formula  space group  case  method  result
YU4N5  P4/nmm, no. 129  NM calculation  DFT-r2SCAN  bulk modulus 223 GPa
Rh5In6  P4/mmm, no. 123  -  DFT-PBE  density 9.98 g/cm³; energy above competing phases 2 meV/atom; cohesive energy 4.24 eV/atom; states at Fermi level 0.48 per eV per atom
PaRu3B2  P6/mmm, no. 191  -  DFT-r2SCAN  energy of formation -0.59 eV/atom
SrMg2N2  P-3m1, no. 164  ε_[11-20] = -1.6%, uniaxial  DFT (LDA)  calculated band gap 1.84 eV